Simulation summary

[the study of a defect in HSE06 (with r2SCAN's lattice and size correction)] BeSiO3 in Ibam, F on O's site: dopant donor level below the conduction-band bottom, by HSE06 = 2.76 eV, defect's acceptor level by HSE06, above the valence-band top = 4.80 eV, defect's deepest level by HSE06, from the nearer band edge = 2.76 eV